First-principles data

Within r2SCAN+rVV10, a-Pb–O–Bi–Al–Si (7.2 at.% Pb, 62.3 at.% O, 3.7 at.% Bi, 8.3 at.% Al and 18.6 at.% Si) (remark: a learned potential made the glass) is found to have a vibrational entropy at 300 K of 2.26 k_B per atom and a zero-point vibrational energy (ZPVE) of 86.9 meV per atom.